Simulation summary

At the r2SCAN + spin-orbit coupling level, SnRh₂ (Pnma) shows a magnetic polarization J (spin only) of 0.08 T.
At the r2SCAN+rVV10 level, Bi₂Sr₂Ba (P3̄m1) shows a bulk modulus K of 24 GPa.
According to r2SCAN meta-GGA, Al₄CuBa₂Si₃ (P4̄m2) has an average atomic basin volume of barium from Bader analysis of 25.2 Å3, an average atomic basin volume of copper from Bader analysis of 22.0 Å3, an average atomic basin volume of aluminum from Bader analysis of 11.6 Å3 and an average atomic basin volume of silicon from Bader analysis of 31.4 Å3.
According to r2SCAN+rVV10, BiPtBa₂N (P4/mmm) has a nearest-neighbour Pt–N distance of 1.89 Å, a nearest-neighbour Ba–N distance of 3.04 Å and a nearest-neighbour Ba–Bi distance of 3.58 Å.
At the r2SCAN+rVV10 level, AGSe (AgGaSe₂) (P4̄m2) shows an average QTAIM charge of Ag of 0.33 e, an average QTAIM charge of Ga of 1.10 e and an average QTAIM charge of Se of -0.71 e.
According to r2SCAN meta-GGA, CoMn₃B₄ (Pm) has a formation enthalpy of -0.4 eV atom⁻¹.
At the r2SCAN meta-GGA level, PdIr₂Cr (R3̄m) (remark: metallic, and in good metals electrons carry most of the heat) shows a ratio of bulk modulus to shear modulus of 1.93, a compressional wave velocity of 5.17 km s⁻¹, a v_t of 2.86 km s⁻¹, an average sound speed v_avg of 3.19 km s⁻¹, a T_D of 393 K and a κ_L,min of 1.0 W/m-K.
According to HSE06 hybrid DFT, arsenic incorporated on the silicon sublattice adjacent to a vacant silicon site in 4H-silicon carbide (remark: As_Si–v_Si(+1) can rearrange into a lower defect; As_Si–v_Si can rearrange into a lower defect; shallow levels aren't counted) has a most positive stable net charge of 1 e.
At the r2SCAN+rVV10 level, ITZO glass (Zn:In:Sn = 48:39:13) (remark: a learned potential made the glass) shows a volumetric mass density of 6.418 g/cc, a tensile modulus of 109.317 GPa, an average number of nearest neighbors per cation of 5.016, an average nearest-neighbor bond length of 2.076 Å and an energy of formation from the elements of -1.687 eV atom⁻¹.
According to r2SCAN meta-GGA, Zn₂Pd₈Sb (C2/m) has a mean atomic volume of 15 Å3/atom.
According to r2SCAN+rVV10, monolayer GaSe stacked on monolayer MoₓW₁₋ₓSe₂ (x = 0.25) has an interface binding energy of 14.6 meV/Å^2, a d_int of 3.53 Å and an interface dipole energy of -0.0304 eV.
According to r2SCAN with HSE06 band edges, an interstitial hydrogen atom in thoreaulite (Ta₂SnO₆) (in the growth limit that most favours this defect) has a formation energy with the Fermi level at midgap of 1.18 eV.
At the r2SCAN meta-GGA level, Al₁₅YEr₄ (R3̄m) shows a density of states at the Fermi energy of 0.28 per eV per atom.
According to r2SCAN meta-GGA, ordered In₀.₆Ga₀.₄As₀.₂Sb₀.₈ (R3m) (uniaxially strained by -0.75% along [0001]) has a lowest optical-branch frequency at the BZ center (negative for an imaginary mode) of 27.75 cm-1.
At the r2SCAN meta-GGA level, Ru₂La₂B₂C (C2/m) shows an intensity reflection coefficient at 450 nm of 45 %, an intensity reflection coefficient at 550 nm of 43 %, an intensity reflection coefficient at 633 nm of 43 % and an intensity reflection coefficient at 650 nm of 44 %.
At the r2SCAN meta-GGA level, a (001)-oriented surface of yttrium metaphosphate (YP₃O₉) (P2₁/m) (YO-terminated, with O and P beneath) shows a surface energy γ of 0.8 J/m^2.
According to r2SCAN meta-GGA, Co₂Zr₃Si₄ (C2/m) has a nearest-neighbour Co–Si distance of 2.25 Å and a nearest-neighbour Zr–Si distance of 2.73 Å.
According to r2SCAN+rVV10, C3H9SBr (P21/m) has a bulk modulus K of 12 GPa.
According to PBEsol+DMFT, 3R-NbS2 (R3m) (+1% uniaxial strain along [11-20]) has a highest long-lived on-site d-electron moment in the paramagnetic (PM) phase of 0.247 μB, an instantaneous d-shell moment (maximum over sites) of 1.691 μB and an effective mass enhancement of 1.184.
At the BEEF-vdW level, Au₂Ni (I4/mmm) (remark: without LO-TO splitting) shows a highest-frequency Γ mode without LO–TO splitting of 190 cm-1.
According to PBEsol+DMFT, Ir₇Cr (Fm3̄m) ((111) plane strained biaxially by +3%) has a highest long-lived on-site d-electron moment in the paramagnetic (PM) phase of 1.716 μB, an instantaneous d-shell moment (maximum over sites) of 2.643 μB and an effective mass enhancement of 1.828.
At the r2SCAN meta-GGA level, β-zinc orthoarsenite shows an E_above_hull of 0.0 meV per atom, a cohesive energy E_c of 3.99 eV atom⁻¹ and a ρ_calc of 4.33 g/cc. When Zn3As2O6 (reinerite, Pbam) is measured, the density is 4.27 g/cm³ (specific gravity).
At the r2SCAN meta-GGA level, LiCmOSe (P4/nmm) shows a lithium electric field gradient (V_zz) of -0.041 ×10²¹ V/m², a (V_xx − V_yy)/V_zz at the Li site of 0.00, a size of the Li NMR quadrupolar coupling C_Q of 0.040 MHz, a highest pure quadrupole resonance frequency of lithium of 0.020 MHz, an oxygen electric field gradient (V_zz) of 0.34 ×10²¹ V/m² and a (V_xx − V_yy)/V_zz at the O site of 0.00.
At the r2SCAN+rVV10 with HSE06 band edges level, a cubic AlSb(110)/monoclinic InNbO₄(110) heterostructure shows a valence band offset (film relative to the substrate) of 3.41 eV and a conduction band offset (film relative to the substrate) of 0.10 eV.